| Compound | Symmetry | Method | Remark | Result |
|---|---|---|---|---|
| Sc2CuSi2 (scandium copper silicide) | P4/mbm | r2SCAN | - | magnetic moment 0.00 μB/formula unit |
| potassium azide | P4/mmm | PBEsol | - | magnetic moment 0.00 μB/formula unit |
| Nb4GaC2 | P63/mmc | r2SCAN | - | magnetic moment 0.00 μB/formula unit |
| Ca3Ge4 (calcium germanide) | Immm | r2SCAN | - | total magnetic moment 0.00 μB per formula unit |
| Ni5TlF12 (nickel thallium fluoride) | Cmmm | PBE+U | another spin order may be lower | magnetic moment 1.57 μB per formula unit |
| Ba-Rh compound Ba7Rh13 | P-3m1 | r2SCAN | - | magnetic moment 0.00 μB per formula unit |
| Pt-Ag-Al compound Pt9Ag17Al | R3m | r2SCAN | - | total magnetic moment 0.00 μB per formula unit |
| YCo4B2C | Cmmm | r2SCAN | - | magnetic moment per formula unit 0.00 μB |
| ilmenite-type TiSnO3 | - | r2SCAN+rVV10 | - | magnetic moment per formula unit 0.00 μB |
| VSb3S8 | R-3m | PBEsol+SOC | another spin order may be lower | magnetic moment per formula unit 1.33 μB |
| MnCoZn2 | Pmmm | BEEF-vdW | another spin order may be lower | total magnetic moment 4.24 μB per formula unit |
| CrFe4B2Si | I4/mcm | TPSS | - | magnetic moment per formula unit 6.59 μB |